Computed values

formula  space group  method  result
BaUTe₄  C2/m  r2SCAN+rVV10  Te 5s-band center vs. EF (occupied states) -10.83 eV; per-atom electron population of the occupied Te(5p) states 4.5; Te 5p-band center vs. EF (occupied states) -2.44 eV
SrCr₆S₈  R3̄  DFT (r2SCAN)  density of states at the Fermi energy 0.086 per eV per atom